{"formula": "AgMgO4V", "sg": "I-4, tetragonal", "xc": "r²SCAN", "remark": "without LO-TO splitting", "top zone-centre optical mode [cm^-1]": 859}